1. Sr₃Al₂As₄ [#12]: PET-OMAD-S (machine-learned potential) lowest optical phonon frequency at Γ (imaginary shown as negative) 57.52 cm^-1
2. TiMoSe₄ [#8]: r2SCAN+D3(BJ) V/N 20.9 Å³/atom
3. Rb3LiCd2F9 [P-3m1]: DFT-r2SCAN number of electrons in occupied 4p states per Rb atom 6.0, DOS-weighted average of E − E_F over occupied Rb 4p states -7.37 eV, number of electrons in occupied 4d states per Cd atom 9.8, DOS-weighted average of E − E_F over occupied Cd 4d states -5.53 eV, number of electrons in occupied 2p states per F atom 5.7, DOS-weighted average of E − E_F over occupied F 2p states -1.62 eV
4. powellite (calcium molybdenum oxide), La(Ca): DFT-HSE06 (remark: further charges may be stable) no-phonon line energy for hole trapping by the defect in charge state 0 4.39 eV, E_rel (h⁺ capture at q = 0) 1.03 eV, mean phonon energy ħω for hole capture at q = 0 87 meV, lower bound on the HR factor for hole capture at charge 0 11.8, classical NMP hole-capture barrier (initial charge state 0) 2.74 eV, E_em (radiative h⁺ capture, initial charge 0) 3.36 eV
5. BiGeTe3 [P-31m]: DFT-HSE06 calculated minimum vertical gap between the valence and conduction bands 0.49 eV, calculated E_g^SOC 0.14 eV
6. InGaAsSb [#25]: DFT-PBEsol lowest optical phonon frequency at Γ (imaginary shown as negative) 31.59 cm^-1
7. CaMg(O2)2 [R-3], gap: G0W0: the Bethe-Salpeter equation (on r2SCAN's bands, from G0W0's gap) calculated first bright exciton energy (based on the G0W0 gap) 6.22 eV
8. La₂Ni₃CuGa₄ [#115]: DFT-r2SCAN average partial charge on lanthanum by Bader partitioning 1.52 e, average partial charge on nickel by Bader partitioning -0.65 e, average partial charge on copper by Bader partitioning -0.41 e, average partial charge on gallium by Bader partitioning -0.17 e
9. CsMn₂GeCl₈ [#147]: r2SCAN+U+rVV10 E above hull 138 meV/atom, volumetric mass density 3.14 g/cm3
10. CaAsO3 [P-1], electrons: HSE06+SOC absolute Seebeck coefficient S(T = 600 K) at doping level N = 1e+18 cm⁻³ -716 uV/K, absolute Seebeck coefficient S(T = 600 K) at doping level N = 1e+19 cm⁻³ -518 uV/K, absolute Seebeck coefficient S(T = 600 K) at doping level N = 1e+20 cm⁻³ -322 uV/K, absolute Seebeck coefficient S(T = 600 K) at doping level N = 1e+21 cm⁻³ -140 uV/K
11. Ca₃Ni₄Ga₂ [#12]: DFT-r2SCAN unscreened Drude plasma frequency ħω_p 4.08 eV, smallest eigenvalue of the unscreened plasma frequency tensor 2.24 eV, position of the lowest plasmon resonance 11.97 eV, quasi-static Q_LSPR (−ε_1/ε_2) at 633 nm 0.30, solar absorptance of an opaque sample 40 %, visible transmittance T_vis at a film thickness of 10 nm 35 %
12. Ni₂AuCd [#123], +1% strain along the [100] axis, no transverse cell relaxation: DFT-HSE06 DOS near E_F (about ±0.2 eV) 0.356 states/eV per atom, average v_F 6.690 10⁵ m/s, E(ε) − E(0) 0.916 meV/atom, applied uniaxial stress (σ > 0 for tension) 2.085 GPa
13. Zr₅Si₂Bi₂ [#64]: DFT-r2SCAN real part of the dielectric constant at a wavelength of 633 nm 3.1, imaginary part of the dielectric function at 633 nm 16
14. C₁₀H₂₀O₃S₂ [#2]: r2SCAN+rVV10 E above hull 162 meV/atom, cohesive energy per atom 4.20 eV/atom, volumetric mass density 1.40 g/cm3
15. KLuAgTe₃ [#11]: r2SCAN+rVV10 V/N 32.2 Å³/atom
16. Cs₂Ga₂BiAsO [#8]: DFT-r2SCAN mixing enthalpy with respect to C2/m Cs₂Ga₂As₂O and C2/m Cs₂Ga₂Bi₂O 30.17 meV/atom